Calculated properties

r2SCAN gives Mo5B3 in I4/mcm a rate of change of the top mode's frequency with pressure of 3.0 cm-1/GPa, a −d ln ω_max/d ln V of 1.47, a minimum Grüneisen coefficient of vibrational modes with wavenumbers of at least 50 cm-1 of 1.11 and a K of 308 GPa.